DFT results

r²SCAN run on monoclinic Ba8PdAg2Au (space group P2/m, monoclinic) finished: convex hull distance ΔE_hull = 29 meV per atom, E_coh = 2.79 eV atom⁻¹, N(E_F) = 0.86 per eV per atom, bare Sommerfeld coefficient = 24.4 mJ/(mol K²), density = 4.53 g/cc, formation energy with SOC = -0.321 eV atom⁻¹
r²SCAN run on monoclinic Gd2Y3S6 (space group C2/m, monoclinic) finished: convex hull distance ΔE_hull = 0.0 meV per atom, E_coh = 5.82 eV atom⁻¹, N(E_F) = 0.35 per eV per atom, bare Sommerfeld coefficient = 9.0 mJ/(mol K²), density = 5.03 g/cc
r²SCAN run on cubic HfFe4Ga (space group F-43m, cubic) finished: convex hull distance ΔE_hull = 88 meV per atom, E_coh = 4.77 eV atom⁻¹, N(E_F) = 0.87 per eV per atom, bare Sommerfeld coefficient = 12.30 mJ/(mol K²), density = 9.67 g/cc, formation energy with SOC = -0.130 eV atom⁻¹
r²SCAN run on orthorhombic HfCo2Sn2 (space group Pmmn, orthorhombic) finished: convex hull distance ΔE_hull = 92 meV per atom, E_coh = 4.69 eV atom⁻¹, N(E_F) = 0.27 per eV per atom, bare Sommerfeld coefficient = 3.25 mJ/(mol K²), density = 10.17 g/cc, formation energy with SOC = -0.220 eV atom⁻¹
r²SCAN run on orthorhombic Ca2Zn2In (space group Immm, orthorhombic) finished: convex hull distance ΔE_hull = 26 meV per atom, E_coh = 2.30 eV atom⁻¹, N(E_F) = 0.44 per eV per atom, bare Sommerfeld coefficient = 5.20 mJ/(mol K²), density = 4.48 g/cc
r²SCAN run on rhombohedral Ca2MnPt3 (space group R-3m, rhombohedral) finished: convex hull distance ΔE_hull = 0.0 meV per atom, E_coh = 5.02 eV atom⁻¹, N(E_F) = 0.42 per eV per atom, bare Sommerfeld coefficient = 5.94 mJ/(mol K²), density = 10.65 g/cc, formation energy with SOC = -0.921 eV atom⁻¹
r²SCAN run on tetragonal ZrNbMo (space group I4mm, tetragonal) finished: convex hull distance ΔE_hull = 67 meV per atom, E_coh = 5.94 eV atom⁻¹, N(E_F) = 1.18 per eV per atom, bare Sommerfeld coefficient = 8.34 mJ/(mol K²), density = 8.32 g/cc
r2SCAN+rVV10 run on monoclinic Y6As2Te3Se (space group C2/m, monoclinic) finished: convex hull distance ΔE_hull = 17 meV per atom, E_coh = 5.32 eV atom⁻¹, N(E_F) = 0.35 per eV per atom, bare Sommerfeld coefficient = 10.0 mJ/(mol K²), density = 5.97 g/cc, formation energy with SOC = -1.787 eV atom⁻¹